Computed values

compound & symmetry & functional & cell volume V (22 atoms) [Å³] & volume per atom [Å³] \\
\hline
Ru7Ge4 & Imm2 & DFT-PBEsol & 309.6 & 14.07 \\